Calculated properties

1. intermetallic Mo3Nb (Cmcm): DFT (r2SCAN) λ_ep 0.278, electronic mean free path ℓ at 300 K 17.49 nm